DFT results

| Crystal | Symmetry | System | Theory | Remark | Formation energy per atom [eV per atom] | measured |
|---|---|---|---|---|---|---|
| tetragonal Al3BaZn | #119 | - | r2SCAN | - | -0.26 | - |
| orthorhombic PSeTa | #71 | - | r2SCAN | - | -0.76 | - |
| Pb2CdSnTe4 | P2/m | - | SCAN | - | -0.33 | - |
| tetragonal ordered In0.5Ga1.5PBi | #115 | - | LDA | - | -0.06 | - |
| rhombohedral ordered NaBr0.5I0.5 | #166 | - | PBEsol+D3 | - | -1.80 | - |
| orthorhombic Ag2Rb2Se4Ti | #21 | - | rMS-RPBEl | - | -0.92 | - |
| orthorhombic Rb3SbSe4 | #62 | - | r²SCAN+rVV10 | - | -1.03 | - |
| CsRb3Pd2H8 | P-4 | - | r2SCAN | - | -0.35 | - |
| monoclinic Bi2Hf3Te2 | #12 | - | r²SCAN+rVV10 | - | -0.51 | - |
| triclinic InMg11S4Se8 | #1 | NM calculation | HSEsol | - | -1.35 | - |
| BaNd2FeS5 | I4/mcm | - | r2SCAN | - | -2.01 | - |
| monoclinic Ga2Ti4Zn5 | #10 | - | r2SCAN | - | -0.26 | - |
| orthorhombic MoNbSi8W2 | #65 | - | r²SCAN+SOC | - | -0.37 | - |
| hexagonal Co2Si | #189 | - | LDA | doubtful: it includes the strain energy of another functional's geometry | -0.41 | Co2Si (Pnma): formation enthalpy = -28 kcal/mol (298 K) |
| Pb5Se4Te | I4/m | - | r2SCAN | - | -0.63 | - |
| Tl2CSe2S | Cc | - | LDA | doubtful: it includes the strain energy of another functional's geometry | 0.10 | - |